DFT results

[r2SCAN meta-GGA] AuTe₂S in Cm, no. 8: unit cell volume = 217.0 Å³, number of formula units Z = 2, volume per atom = 27.12 Å³